CuMgO₈S₂ (#14) by r²SCAN → net moment per formula unit 0.00 μB
nickel gallium boride (Ni₅Ga₃B₂) (#127) by r²SCAN → M_tot 0.00 μB per formula unit
B₂MgO₅Sr (#14) by r²SCAN → magnetic moment 0.00 μB/formula unit
Ni3C (R-3c) by r²SCAN → M_tot 0.00 μB per formula unit
Br₂Hf₄N₄Sb (#166) by r2SCAN+rVV10 → total magnetic moment per formula unit 0.00 μB
calcium lead osmium oxide (CaPb₂OsO₆) (#14) by r2SCAN+rVV10 → total spin moment 2.0 μB per formula unit
chalcopyrite CdP₂Sn by r²SCAN → magnetic moment per formula unit 0.00 μB
Mn3FeHg2Al2 (Fmmm) by LDA (VWN) (remark: another spin order may be lower) → total magnetic moment per formula unit 10.25 μB
cesium vanadium iodide (CsVI₃) (#194) by r2SCAN+rVV10 → total magnetic moment 0.00 μB per formula unit
CrTi2N3 (I4/mmm) by r²SCAN → net magnetic moment 0.00 μB/formula unit
TcCl4 (Fdd2) by r2SCAN+rVV10 → magnetic moment per formula unit 0.00 μB
chromium tin selenide (Cr₂SnSe₅) (#52) by r2SCAN+rVV10 → total magnetic moment 0.00 μB/formula unit